Computed values

At the r²SCAN+rVV10 shifted to the HSE06 gap level, Cd1 Cl6 K4 in R-3c, rhombohedral shows a refractive index at long wavelengths of 1.64, an electronic permittivity of 2.69, a refractive index at 589 nm of 1.66, a birefringence at long wavelengths of 0.004, a birefringence at 589 nm of 0.004 and a Abbe number of 45. In experiments on it, the refractive index is 1.5907 (at 589 nm, middle principal value) and the size of the birefringence is 0.0001. At the r²SCAN shifted to the HSE06 gap level, Ir1 Li1 Sb1 Sc1 in F-43m, cubic shows a refractive index at long wavelengths of 3.94, an electronic permittivity of 15.6, a refractive index at 589 nm of 4.70, an onset of direct absorption at 1 per μm of 1.54 eV, a calculated onset above band gap of 0.15 eV and an onset of direct absorption at 10 per μm of 1.61 eV. According to r²SCAN+rVV10 shifted to the HSE06 gap, GaAl4Sb5 in Imm2 has a refractive index at long wavelengths of 3.23, an electronic permittivity of 10.4, a refractive index at 589 nm of 3.87, a birefringence at long wavelengths of 0.009, a birefringence at 589 nm of 0.038 and an onset of direct absorption at 1 per μm of 1.90 eV. At the r²SCAN shifted to the HSE06 gap level, Ir1 O5 Sr2 in Pnma, orthorhombic shows a refractive index at long wavelengths of 2.46, an electronic permittivity of 6.04, a refractive index at 589 nm of 3.01, a birefringence at long wavelengths of 0.048, a birefringence at 589 nm of 0.266 and an onset of direct absorption at 1 per μm of 2.14 eV. At the r²SCAN shifted to the HSE06 gap level, F6 In1 Pd1 Tl1 in C2, monoclinic shows a refractive index at long wavelengths of 1.59, an electronic permittivity of 2.53, a refractive index at 589 nm of 1.61, a birefringence at long wavelengths of 0.076, a birefringence at 589 nm of 0.081 and a Abbe number of 34. At the r²SCAN+rVV10 shifted to the HSE06 gap level, Ba3 Br2 S4 in C2/c, monoclinic shows a refractive index at long wavelengths of 2.05, an electronic permittivity of 4.19, a refractive index at 589 nm of 2.12, a birefringence at long wavelengths of 0.127, a birefringence at 589 nm of 0.159 and a Abbe number of 19. According to r²SCAN shifted to the HSE06 gap, Hf1 Ir1 Li1 Si1 in F-43m, cubic has a refractive index at long wavelengths of 3.67, an electronic permittivity of 13.5, a refractive index at 589 nm of 4.12, an onset of direct absorption at 1 per μm of 3.04 eV, a calculated onset above band gap of 0.58 eV and an onset of direct absorption at 10 per μm of 3.08 eV. At the r²SCAN+rVV10 shifted to the HSE06 gap level, C26H38Ge2N4 in P-1, triclinic shows a refractive index at long wavelengths of 1.80, an electronic permittivity of 3.23, a refractive index at 589 nm of 1.88, a birefringence at long wavelengths of 0.343, a birefringence at 589 nm of 0.451 and a Abbe number of 11. According to r²SCAN shifted to the HSE06 gap, Ho2 S4 Sr1 in Pnma, orthorhombic has a refractive index at long wavelengths of 2.33, an electronic permittivity of 5.45, a refractive index at 589 nm of 2.45, a birefringence at long wavelengths of 0.052, a birefringence at 589 nm of 0.064 and an onset of direct absorption at 1 per μm of 3.48 eV. At the r²SCAN+rVV10 shifted to the HSE06 gap level, C6H9N3O5S in Cc shows a refractive index at long wavelengths of 1.69, an electronic permittivity of 2.87, a refractive index at 589 nm of 1.72, a birefringence at long wavelengths of 0.197, a birefringence at 589 nm of 0.216 and a Abbe number of 33. At the r²SCAN shifted to the HSE06 gap level, F8 In3 Pa1 in Pm-3m, cubic shows a refractive index at long wavelengths of 1.93, an electronic permittivity of 3.73, a refractive index at 589 nm of 2.07, a Abbe number of 7.2, an onset of direct absorption at 1 per μm of 3.08 eV and a calculated onset above band gap of 0.16 eV. At the r²SCAN+rVV10 shifted to the HSE06 gap level, C18H16O4S2 in P-1, triclinic shows a refractive index at long wavelengths of 2.03, an electronic permittivity of 4.13, a refractive index at 589 nm of 2.65, a birefringence at long wavelengths of 0.755, a birefringence at 589 nm of 1.988 and an onset of direct absorption at 1 per μm of 1.79 eV. According to r²SCAN shifted to the HSE06 gap + SOC, Cl6 Ge1 Pb1 Rb2 in P1, triclinic has a refractive index at long wavelengths of 2.04, an electronic permittivity of 4.17, a refractive index at 589 nm of 2.35, a birefringence at long wavelengths of 0.084, a birefringence at 589 nm of 0.261 and an onset of direct absorption at 1 per μm of 2.07 eV. According to r²SCAN shifted to the HSE06 gap, Ga1 Ir1 S1 in Pmn21, orthorhombic has a refractive index at long wavelengths of 3.91, an electronic permittivity of 15.3, a refractive index at 589 nm of 4.46, a birefringence at long wavelengths of 0.351, a birefringence at 589 nm of 0.506 and an onset of direct absorption at 1 per μm of 1.56 eV. According to r²SCAN shifted to the HSE06 gap, Cu2 O4 Sc1 in I41/a, tetragonal has a refractive index at long wavelengths of 2.71, an electronic permittivity of 7.34, a refractive index at 589 nm of 3.33, a birefringence at long wavelengths of 0.541, a birefringence at 589 nm of 0.930 and an onset of direct absorption at 1 per μm of 1.77 eV. At the r²SCAN shifted to the HSE06 gap level, B3 Cs1 Ge1 O7 in Pna21, orthorhombic shows a refractive index at long wavelengths of 1.58, an electronic permittivity of 2.50, a refractive index at 589 nm of 1.59, a birefringence at long wavelengths of 0.022, a birefringence at 589 nm of 0.022 and a Abbe number of 73. According to r²SCAN shifted to the HSE06 gap, NaVWO6 in Cm has a refractive index at long wavelengths of 2.03, an electronic permittivity of 4.14, a refractive index at 589 nm of 2.09, a birefringence at long wavelengths of 0.223, a birefringence at 589 nm of 0.239 and a Abbe number of 25. At the r²SCAN shifted to the HSE06 gap level, Al1 O12 Tc3 in R3c, rhombohedral shows a refractive index at long wavelengths of 1.96, an electronic permittivity of 3.83, a refractive index at 589 nm of 2.03, a birefringence at long wavelengths of 0.047, a birefringence at 589 nm of 0.054 and a Abbe number of 19. At the r²SCAN shifted to the HSE06 gap level, KEu(SO4)2·H2O in P21/c, monoclinic shows a refractive index at long wavelengths of 1.64, an electronic permittivity of 2.68, a refractive index at 589 nm of 1.69, a birefringence at long wavelengths of 0.055, a birefringence at 589 nm of 0.074 and a Abbe number of 9.6. At the r²SCAN shifted to the HSE06 gap level, Ga3 N3 O1 Zn1 in P1, triclinic shows a refractive index at long wavelengths of 2.16, an electronic permittivity of 4.69, a refractive index at 589 nm of 2.25, a birefringence at long wavelengths of 0.024, a birefringence at 589 nm of 0.021 and an onset of direct absorption at 1 per μm of 2.67 eV. At the r²SCAN+rVV10 shifted to the HSE06 gap level, Ba3Zr2Se7 in I4/mmm shows a refractive index at long wavelengths of 2.89, an electronic permittivity of 8.33, a refractive index at 589 nm of 3.50, a birefringence at long wavelengths of 0.054, a birefringence at 589 nm of 0.127 and an onset of direct absorption at 1 per μm of 1.15 eV. At the r²SCAN+rVV10 shifted to the HSE06 gap level, C24H16N8O12 in P-1, triclinic shows a refractive index at long wavelengths of 1.82, an electronic permittivity of 3.33, a refractive index at 589 nm of 1.89, a birefringence at long wavelengths of 0.579, a birefringence at 589 nm of 0.659 and a Abbe number of 16. At the r²SCAN+U+rVV10 shifted to the HSE06 gap level, Cl8 Fe2 Ni1 Tl1 in Cm, monoclinic shows a refractive index at long wavelengths of 1.95, an electronic permittivity of 3.78, a refractive index at 589 nm of 2.01, a birefringence at long wavelengths of 0.063, a birefringence at 589 nm of 0.051 and an onset of direct absorption at 1 per μm of 1.66 eV. At the r²SCAN shifted to the HSE06 gap level, Li1 Na2 S4 U1 in P2/m, monoclinic shows a refractive index at long wavelengths of 2.24, an electronic permittivity of 5.04, a refractive index at 589 nm of 2.38, a birefringence at long wavelengths of 0.277, a birefringence at 589 nm of 0.344 and an onset of direct absorption at 1 per μm of 2.74 eV.